Crystal & Symmetry & Functional & Remark & Magnetic moment [μB/formula unit] \\
\hline
Lu$_{3}$CuO$_{6}$ & P$\bar{1}$ & r2SCAN+U & - & 0.00 \\
YVCu$_{2}$Te$_{4}$ & P2/m & r2SCAN+D3(BJ)-ATM & another spin order may be lower & 2.24 \\
V$_{4}$SiSe$_{8}$ & F$\bar{4}$3m & rMS-RPBEl & other calculations of this phase find no net moment & 4.00 \\
Cs$_{2}$Rb$_{2}$BiH & Cmc2$_{1}$ & r2SCAN+rVV10 & - & 0.00 \\
ZrGe$_{2}$O$_{6}$ & P$\bar{3}$1m & HSE06 & - & 0.00 \\
Sr$_{2}$MnTi$_{2}$O$_{7}$ & P$\bar{4}$2$_{1}$m & r2SCAN & - & 0.00 \\
Ti$_{2}$AsTe$_{2}$ & R$\bar{3}$m & r2SCAN+rVV10 & - & 0.00 \\
Y4HfN5 & I4/m & r2SCAN & - & 0.00 \\
V3CoB2 & Amm2 & PBE & - & 0.44 \\
AgCu$_{2}$NiCl$_{6}$ & P$\bar{1}$ & r2SCAN+U & - & 1.0 \\
FePtNi$_{2}$ & Pmmm & WC & another spin order may be lower & 4.28 \\
C$_{24}$H$_{16}$CoN$_{10}$Se$_{2}$ & P$\bar{1}$ & r2SCAN+rVV10 & - & 3.00 \\
HfZrReTc$_{3}$ & R3m & r2SCAN & - & 0.00 \\
C15 HfZn$_{2}$ & - & optB86b-vdW & - & 0.7 \\
Heusler Co$_{2}$FeIn & - & HSE06 & - & 6.63 \\
Fe$_{2}$Ir$_{2}$Rh$_{2}$Pt$_{3}$ & Cm & PBEsol+SOC & not the ground state & 6.09 \\
ErBO3 & R-3c & r2SCAN & 4f moments left out & 0.00 \\
Ca$_{3}$BN$_{3}$ & P4/mmm & HSE06 & - & 0.00 \\
HfTiZnB$_{2}$ & Amm2 & r2SCAN & - & 0.00 \\
orthorhombic ZnSiN$_{2}$ & - & HSE06 & - & 0.00 \\
Mg$_{4}$ZrTi$_{5}$O$_{16}$ & Cm & r2SCANh & - & 0.00 \\
NiRuPt4 & P3m1 & r2SCAN & the magnetic order is undecided & 0.00 \\
Li$_{14}$Ir$_{5}$B$_{10}$C$_{10}$ & R$\bar{3}$m & r2SCAN+D4 & the magnetic order is undecided & 0.00 \\
NbFePd₄ & No. 65 & r2SCAN & - & 2.53 \\